{"compound": "La3N6PaSr2", "space_group": "C2/m", "method": "DFT (r2SCAN)", "energy above hull (E_hull) [meV/atom]": 13, "cohesive energy Ec [eV/atom]": 5.71, "mass density [g/cm3]": 6.95, "spin-orbit-corrected formation energy per atom [eV/atom]": -1.509}
{"compound": "C12H8CdN2O3S2", "space_group": "P-1", "method": "r2SCAN+rVV10", "energy above hull (E_hull) [meV/atom]": 218, "cohesive energy Ec [eV/atom]": 5.13, "mass density [g/cm3]": 2.27}
{"compound": "Al3Ca8Fe5O20", "space_group": "P1", "method": "r2SCAN+U", "energy above hull (E_hull) [meV/atom]": 13, "mass density [g/cm3]": 3.89}
{"compound": "ZnCm2(SO4)2(TeO3)2", "space_group": "P-1", "method": "DFT (r2SCAN)", "energy above hull (E_hull) [meV/atom]": 0.0, "cohesive energy Ec [eV/atom]": 4.83, "mass density [g/cm3]": 6.11, "net magnetic moment [μB per formula unit]": 0.00, "spin-orbit-corrected formation energy per atom [eV/atom]": -1.991}